{"compound": "melilite-type ZnBa₂Ge₂OS₆", "method": "r²SCAN", "frequency of the highest phonon mode [1/cm]": 700, "frequency of the highest longitudinal optical (LO) mode at the Γ point [1/cm]": 700, "mean phonon frequency [1/cm]": 217, "Debye temperature from the mean lattice vibrational frequency [K]": 416, "largest gap in the phonon spectrum [1/cm]": 197, "ZPE [meV/atom]": 40.4}
{"compound": "ordered Sr₀.₂Ca₀.₈O", "space_group": "C2/m", "system": "oxygen self-interstitial, at the chemical potential limit most favorable to the defect", "method": "r2SCAN with HSE06 band edges", "formation energy with the Fermi level at midgap [eV]": 1.99}
{"compound": "TmTaO4", "space_group": "P2/c", "method": "r²SCAN", "remark": "without LO-TO splitting", "top zone-centre optical mode [1/cm]": 822}
{"compound": "Zr3Ni4Ge4", "space_group": "Immm", "method": "r²SCAN", "closest Ni–Ge contact distance [Å]": 2.39, "closest Zr–Ge contact distance [Å]": 2.76, "closest Zr–Ni contact distance [Å]": 2.83}
{"compound": "PtBaP₂", "space_group": "P2/m", "method": "MS2", "V/N [Å³ per atom]": 23.1}
{"compound": "GaIr₂LaSi", "space_group": "I4mm", "method": "r²SCAN", "average atomic basin volume of lanthanum from Bader analysis [Å³]": 20.4, "average atomic basin volume of iridium from Bader analysis [Å³]": 21.9, "average atomic basin volume of gallium from Bader analysis [Å³]": 14.7, "average atomic basin volume of silicon from Bader analysis [Å³]": 12.4}
{"compound": "Ba6PtTi5O18", "space_group": "P3m1", "method": "r²SCAN", "average atomic basin volume of barium from Bader analysis [Å³]": 21.4, "average atomic basin volume of platinum from Bader analysis [Å³]": 12.0, "average atomic basin volume of titanium from Bader analysis [Å³]": 6.9, "average atomic basin volume of oxygen from Bader analysis [Å³]": 12.6}
{"compound": "AgCrHf₂", "space_group": "P4/mmm", "method": "PBEsol+DMFT", "max. long-lived d moment (PM state) [μB]": 0.446, "maximum equal-time d-shell moment [μB]": 1.919, "m*/m_band": 1.225}
{"compound": "BeLi₂H₄", "space_group": "I4̄2m", "method": "r²SCAN", "energy above the convex hull [meV/atom]": 12, "atomisation energy per atom [eV per atom]": 2.67, "density ρ [g cm⁻³]": 0.68}
{"compound": "C₆N₆S₃", "space_group": "P2₁/m", "method": "r2SCAN+D3(BJ)", "remark": "doubtful", "directional harmonic mean hole mass ⟨1/m_h*⟩⁻¹ [m_0]": 3.734}
{"compound": "Cu₂Mg₂Ca₃P₄", "space_group": "P3̄m1", "method": "MACE-MPA-0+D3(BJ) (machine-learned potential)", "remark": "without LO-TO splitting", "top zone-centre optical mode [1/cm]": 370}
{"compound": "Ba2AlBiAs", "space_group": "P21/m", "method": "r2SCAN+rVV10", "average atomic basin volume of barium from Bader analysis [Å³]": 31.4, "average atomic basin volume of aluminum from Bader analysis [Å³]": 19.2, "average atomic basin volume of bismuth from Bader analysis [Å³]": 56.6, "average atomic basin volume of arsenic from Bader analysis [Å³]": 42.5}
{"compound": "IrInSr₂O₆", "space_group": "P2₁/c", "method": "r²SCAN", "largest sphere-integrated spin magnetic moment [μB]": 0.83, "energy difference E_non-AM − E_AM between the most stable non-altermagnetic and altermagnetic orders [meV per magnetic atom]": -10}
{"compound": "Ho2SiO4Se", "space_group": "Pbcm", "method": "r²SCAN", "lattice vibrational free energy at 50 K [meV/atom]": 68, "lattice vibrational free energy at 100 K [meV/atom]": 66, "lattice vibrational free energy at 200 K [meV/atom]": 55, "lattice vibrational free energy at 298 K [meV/atom]": 35, "lattice vibrational free energy at 600 K [meV/atom]": -59, "lattice vibrational free energy at 1000 K [meV/atom]": -238}
{"compound": "Pt₆NiV₂", "space_group": "Fmmm", "method": "r²SCAN", "average Bader charge of V [e]": 1.37, "average Bader charge of Ni [e]": 0.22, "average Bader charge of Pt [e]": -0.49}
{"compound": "CrB-type YSi", "method": "r²SCAN", "lattice parameter along the a axis [Å]": 4.287, "lattice constant b [Å]": 10.56, "cell parameter along the c axis [Å]": 3.838, "density ρ [g cm⁻³]": 4.471, "mean nearest-neighbor separation [Å]": 2.727, "shortest Y–neighbor distance in the first coordination shell [Å]": 2.958, "experimental value": "a = 4.25, c = 3.83 Å (on the paper's own axes), density = 4.54 g/cm³ (BCr type)"}
{"compound": "Se₉S", "space_group": "P3₁21", "method": "r2SCAN+rVV10", "V/N [Å³ per atom]": 26.6}
{"compound": "TiNi8", "space_group": "I4/mmm", "system": "(100) surface, 7.4 Å film", "method": "GGA-PBEsol", "work function Φ [eV]": 4.73}
{"compound": "Pd₂Sr₂Ge", "space_group": "Fdd2", "method": "r²SCAN", "plasmonic quality factor −ε_1/ε_2 at 633 nm": 0.31, "solar absorptance of an opaque sample [%]": 46, "visible transmittance T_vis at a film thickness of 10 nm [%]": 36, "width of the photon-energy range with hyperbolic dispersion [eV]": 0.00, "average interband contribution to Im(ε) in the 800–2500 nm range": 34}
{"compound": "AuPtAgO₄", "space_group": "Imma", "method": "r²SCAN", "silver 4d density of states at the Fermi energy per eV per silver atom": 0.15, "platinum 5d density of states at the Fermi energy per eV per platinum atom": 0.27, "gold 5d density of states at the Fermi energy per eV per gold atom": 0.45, "oxygen 2p density of states at the Fermi energy per eV per oxygen atom": 0.25}
{"compound": "MnRbO₄", "space_group": "Pnma", "system": "conduction electrons", "method": "HSE06 + SOC", "remark": "The electrons are so heavy that they may hop rather than move in bands, which the calculation assumes", "peak thermoelectric power factor per relaxation time at room temperature [×10¹⁰ W/(m K² s)]": 11, "peak thermoelectric power factor per relaxation time at 600 K [×10¹⁰ W/(m K² s)]": 14, "peak thermoelectric power factor per relaxation time at 900 K [×10¹⁰ W/(m K² s)]": 13}
{"compound": "Nb3Au2", "space_group": "I4/mmm", "method": "r²SCAN", "real part of the dielectric function at 633 nm": 8.7, "imaginary permittivity ε″ at 633 nm": 26}
{"compound": "SrYO₄B", "space_group": "Pnma", "system": "hole transport", "method": "HSE06 + SOC", "Seebeck coefficient at 600 K and a carrier concentration of 1e+18 cm⁻³ [uV/K]": 774, "Seebeck coefficient at 600 K and a carrier concentration of 1e+19 cm⁻³ [uV/K]": 576, "Seebeck coefficient at 600 K and a carrier concentration of 1e+20 cm⁻³ [uV/K]": 378, "Seebeck coefficient at 600 K and a carrier concentration of 1e+21 cm⁻³ [uV/K]": 184}
{"compound": "TcMgCeN₃", "space_group": "P2₁/m", "method": "r²SCAN", "energy above the convex hull [meV/atom]": 73, "atomisation energy per atom [eV per atom]": 5.35, "density ρ [g cm⁻³]": 6.96}
{"compound": "AcCoRuO6", "space_group": "P312", "method": "r2SCAN+U", "magnetisation μ_0M [T]": 0.20, "spin polarisation at the Fermi level [%]": 100}
{"compound": "CoMgLi₂F₆", "space_group": "R3", "system": "sodium incorporated on the lithium sublattice (6-fold site), 1 of 8 replaced", "method": "MS0", "net μ_spin per cell [μB]": 12, "maximum atom-resolved spin moment [μB]": 2.782}
{"compound": "TiSiC2", "space_group": "P63mc", "method": "r²SCAN", "CBM effective mass [m_0]": 0.69}
{"compound": "Ge₃P₄", "space_group": "P4̄3m", "method": "GGA-PBEsol", "remark": "without LO-TO splitting", "top zone-centre optical mode [1/cm]": 358}
{"compound": "Sn₂Al₂CuP₅", "space_group": "P3m1", "method": "r2SCAN+rVV10", "V/N [Å³ per atom]": 21.2}
{"compound": "Ge₂Bi₂STe₄", "space_group": "R3m", "method": "mBEEF", "CBM effective mass [m_0]": 0.23}
{"compound": "K₂Si₂O₅", "space_group": "Cc", "method": "HSEsol", "theoretical band gap [eV]": 6.15}
{"compound": "BiY₄Mg₃(112̄0) slab", "space_group": "R3̄m", "system": "5.3 Å slab", "method": "r²SCAN", "surface energy σ [J/m^2]": 0.88}